Q: What does PET-OMat-S (machine-learned potential) give for AlB3Sb2As2 (Cm)?
A: The conventional cell volume (16 atoms) is 296.7 Å³ and the volume per atom is 18.55 Å³.

Q: What does r²SCAN give for LaNdGa2O6 (P21/m)?
A: The conventional cell volume is 234.0 Å³ and the number of formula units Z is 2.

Task: estimate the PBE+D3(BJ) result for Al3B5N4P4 (#8).
Answer: conventional cell volume (32 atoms) 373.7 Å³ and volume per atom 11.68 Å³

Q: What does GGA-PBE give for CsCl-type LiPd?
A: The conventional cell volume (Z = 1) is 26.75 Å³.